crystal & symmetry & functional & result \\
\hline
AgNbO₃ & No. 57 & SCAN & unit cell volume 487.2 Å³; number of formula units Z 8 \\
HgZr3N2 & P-6m2 & r2SCAN meta-GGA & conventional cell volume 93.00 Å³; number of atoms in the cell 6 \\
Ti₃Ru₄Rh₂Sb₃ & No. 164 & r2SCAN meta-GGA & cell volume (Z = 1) 187.8 Å³; volume per atom 15.65 Å³ \\
K₅Co₈S₁₀ & No. 1 & r2SCAN meta-GGA & cell volume V (Z = 1) 483.0 Å³ \\
rock-salt InN & No. 225 & RPBE & unit-cell volume (Z = 4) 106.9 Å³ \\
Rb₂NbSeBr₃Cl₂ & No. 42 & HISS & cell volume V (36 atoms) 1162 Å³ \\
RbInTe2 & R-3m & r²SCAN+rVV10 & cell volume V (hexagonal axes) 421.8 Å³; number of formula units Z 3 \\
RuCo₃Si₈ & No. 65 & GFN1-xTB (tight binding) & cell volume V (Z = 2) 345.0 Å³ \\
SrZrO3 & R-3c & GGA-PBEsol & cell volume (hexagonal axes, 30 atoms) 413.5 Å³ \\
MgCuGaTe₃ & No. 8 & GGA-PBEsol & volume of the conventional unit cell (Z = 2) 346.8 Å³ \\
AsNO & No. 9 & DFT-LDA & cell volume V 170.5 Å³; number of atoms in the cell 12 \\
AlN & - & HSE06 hybrid DFT & unit cell volume 41.46 Å³; number of atoms in the cell 4 \\
Cs₂CrTiN₄ & No. 216 & r²SCAN+rVV10 & unit cell volume 582.7 Å³; number of atoms in the cell 32 \\
Mg₂Hf₄N & No. 164 & r2SCAN meta-GGA & unit cell volume (Z = 1) 136.2 Å³; volume per atom 19.46 Å³ \\
VTaC₂ & No. 123 & r2SCAN meta-GGA & unit cell volume 40.87 Å³; number of formula units Z 1; volume per atom 10.22 Å³ \\
CeSeCl & No. 129 & SevenNet-l3i5 (machine-learned potential) & unit cell volume (6 atoms) 147.5 Å³ \\